DFT results

| Crystal | Symmetry | Theory | Result |
|---|---|---|---|
| PdPtYZn | R3m | r2SCAN meta-GGA | energy above hull 81 meV/atom; cohesive energy 4.74 eV/atom; states at Fermi level 0.40 per eV per atom; unenhanced Sommerfeld coefficient 3.76 mJ/(mol K²); density 10.14 g/cm³; formation energy with spin-orbit coupling -0.872 eV/atom |
| TiNbS4 | C2/m | r2SCAN+rVV10 | energy above hull 24 meV/atom; cohesive energy 5.35 eV/atom; states at Fermi level 0.39 per eV per atom; unenhanced Sommerfeld coefficient 5.52 mJ/(mol K²); density 3.85 g/cm³ |
| Cr2MoV | F-43m | r2SCAN meta-GGA | energy above hull 121 meV/atom; cohesive energy 4.26 eV/atom; states at Fermi level 0.91 per eV per atom; unenhanced Sommerfeld coefficient 8.60 mJ/(mol K²); density 7.68 g/cm³ |
| Cu5Ni6Pt | Immm | r2SCAN meta-GGA | energy above hull 85 meV/atom; cohesive energy 4.39 eV/atom; states at Fermi level 0.85 per eV per atom; unenhanced Sommerfeld coefficient 24.0 mJ/(mol K²); density 10.59 g/cm³; formation energy with spin-orbit coupling 0.029 eV/atom |
| Cu2IrZr | I4/mmm | r2SCAN meta-GGA | energy above hull 55 meV/atom; cohesive energy 5.58 eV/atom; states at Fermi level 0.32 per eV per atom; unenhanced Sommerfeld coefficient 3.00 mJ/(mol K²); density 11.7 g/cm³; formation energy with spin-orbit coupling -0.421 eV/atom |
| Pd4Sc5Zn | P4/mmm | r2SCAN meta-GGA | energy above hull 3 meV/atom; cohesive energy 4.61 eV/atom; states at Fermi level 0.70 per eV per atom; unenhanced Sommerfeld coefficient 16.6 mJ/(mol K²); density 6.61 g/cm³ |
| Mg3RhSn2 | Immm | r2SCAN meta-GGA | energy above hull 70 meV/atom; cohesive energy 3.17 eV/atom; states at Fermi level 0.38 per eV per atom; unenhanced Sommerfeld coefficient 5.34 mJ/(mol K²); density 5.54 g/cm³; formation energy with spin-orbit coupling -0.319 eV/atom |
| Al5Co2Zr | I4/mmm | r2SCAN meta-GGA | energy above hull 14 meV/atom; cohesive energy 4.66 eV/atom; states at Fermi level 0.40 per eV per atom; unenhanced Sommerfeld coefficient 7.44 mJ/(mol K²); density 4.99 g/cm³ |
| AlO5Ti2 | Cmcm | r2SCAN meta-GGA | energy above hull 28 meV/atom; cohesive energy 6.65 eV/atom; states at Fermi level 0.26 per eV per atom; unenhanced Sommerfeld coefficient 4.96 mJ/(mol K²); density 3.88 g/cm³ |
| AlAu2BaSn | P4/nmm | r2SCAN meta-GGA | energy above hull 47 meV/atom; cohesive energy 3.80 eV/atom; states at Fermi level 0.51 per eV per atom; unenhanced Sommerfeld coefficient 6.05 mJ/(mol K²); density 9.19 g/cm³; formation energy with spin-orbit coupling -0.666 eV/atom |
| Cu7Ni | Fm-3m | r2SCAN meta-GGA | energy above hull 6 meV/atom; cohesive energy 3.98 eV/atom; states at Fermi level 0.30 per eV per atom; unenhanced Sommerfeld coefficient 5.60 mJ/(mol K²); density 9.27 g/cm³ |
| CaEuN4Ti2 | Pmm2 | r2SCAN meta-GGA | energy above hull 3 meV/atom; cohesive energy 5.74 eV/atom; states at Fermi level 0.20 per eV per atom; unenhanced Sommerfeld coefficient 3.84 mJ/(mol K²); density 5.24 g/cm³ |